Task: estimate the SevenNet-l3i5 (machine-learned potential) result for ZnIn2HfO6 [P-6m2].
Answer: unit-cell volume (Z = 1) 131.9 Å³

Q: What does revTPSS give for cobalt phosphorus trisulfide [C2/m] (remark: it relaxed far from the starting structure)?
A: The unit cell volume (Z = 4) is 450.2 Å³.

Task: estimate the MACE-MPA-0+D3(BJ) (machine-learned potential) result for ordered GaSb0.25As0.75 [P-43m].
Answer: volume of the unit cell (8 atoms) 193.5 Å³

Q: What does rev-vdW-DF2 give for Cs2HgPdBr6 [I4/mmm]?
A: The conventional cell volume is 672.2 Å³ and the number of formula units Z is 2.

Q: What does SCAN0 give for HfTe [I4_1md]?
A: The volume of the unit cell (Z = 4) is 180.5 Å³.

Task: estimate the r2SCAN meta-GGA result for Ba2Ag12In7 [P-6].
Answer: unit cell volume 471.7 Å³ and number of formula units Z 1

Task: estimate the r2SCAN meta-GGA result for LuIr4Au [F-43m].
Answer: cell volume (Z = 4) 403.4 Å³ and volume per atom 16.81 Å³

Q: What does PET-OMAD-S+D3(BJ) (machine-learned potential) give for tetraarsenic pentasulfide [P2_1]?
A: The volume of the unit cell is 392.4 Å³ and the number of formula units Z is 2.

Q: What does PBE+D3 give for Cd2SeS [P-4m2]?
A: The unit cell volume is 106.4 Å³ and the number of formula units Z is 1.

Q: What does r2SCAN+U give for KLuCo2O5 [P4/mmm]?
A: The unit cell volume (Z = 1) is 106.9 Å³ and the volume per atom is 11.88 Å³.

Task: estimate the BLYP result for Sc2AlN3 [P-3m1].
Answer: unit cell volume 65.20 Å³ and number of atoms in the cell 6

Q: What does r2SCAN meta-GGA give for ordered Sn0.5Ge0.5O2 [Cmmm]?
A: The unit cell volume (12 atoms) is 128.6 Å³.

Q: What does r2SCAN meta-GGA give for TbFe4Al9Si6 [P4_2/nmc]?
A: The cell volume V is 1115 Å³ and the number of formula units Z is 4.

Task: estimate the r2SCAN meta-GGA result for silver indium telluride [R3m].
Answer: cell volume V (hexagonal axes) 411.4 Å³ and number of formula units Z 3

Q: What does r2SCAN meta-GGA give for PrMgPd2 [Fm-3m]?
A: The unit cell volume (16 atoms) is 329.6 Å³.

Q: What does r2SCAN+U give for PbVO3 [P4mm]?
A: The unit cell volume (Z = 1) is 68.50 Å³ and the volume per atom is 13.70 Å³.